Calculated properties

Calculations on the BaIBr(011) surface (Pnma, No. 62) with r²SCAN+rVV10 yield a surface ionization potential of 6.6 eV. With N12, we obtain for the (101) surface plane of BaAl2Te4 (barium aluminum telluride) (P4/nbm, No. 125) (5.2 Å thick layer) a surface ionization potential of 4.8 eV. Calculations on the K2CdGeSe4(100) surface (I-42m, No. 121) (4.0 Å thick layer) with DFT-PBEsol yield a surface ionization potential of 5.5 eV. With DFT-HSE06, we obtain for the (01-15) surface plane of Nb2Ru3Ge2 (niobium ruthenium germanide) (R3m, No. 160) (Nb-terminated, with Ru and Ge beneath, from the bulk band edges) a surface ionization potential of 4.0 eV.